- monoclinic Fe₄Pd₅Pt₂ [C2/m]: DFT-r2SCAN unscreened plasma frequency 4.74 eV, RMS Fermi velocity 4.51 ×10⁵ m/s, ρ·λ 12.7 ×10⁻¹⁶ Ω m², smallest principal plasma frequency 4.45 eV, largest principal value of ωp 4.96 eV, product of bulk resistivity and mean free path (ρ0λ) along the optimal axis 11.3 ×10⁻¹⁶ Ω m²
- La2MnPd3Sn4 [P-4m2]: DFT-r2SCAN unscreened plasma frequency 3.65 eV, RMS Fermi velocity 5.47 ×10⁵ m/s, ρ·λ 21.4 ×10⁻¹⁶ Ω m², smallest principal plasma frequency 1.16 eV, largest principal value of ωp 4.40 eV, product of bulk resistivity and mean free path (ρ0λ) along the optimal axis 15.0 ×10⁻¹⁶ Ω m²
- monoclinic Fe₂Pd₆Ga [C2/m]: DFT-r2SCAN unscreened plasma frequency 4.80 eV, RMS Fermi velocity 5.21 ×10⁵ m/s, ρ·λ 13.4 ×10⁻¹⁶ Ω m², smallest principal plasma frequency 4.33 eV, largest principal value of ωp 5.44 eV, product of bulk resistivity and mean free path (ρ0λ) along the optimal axis 10.4 ×10⁻¹⁶ Ω m²
- trigonal Ba₃Cu₂Zn₂As₄ [P-3m1]: r²SCAN+rVV10 unscreened plasma frequency 0.35 eV, RMS Fermi velocity 2.39 ×10⁵ m/s, smallest principal plasma frequency 0.15 eV, largest principal value of ωp 0.42 eV, product of bulk resistivity and mean free path (ρ0λ) along the optimal axis 801 ×10⁻¹⁶ Ω m²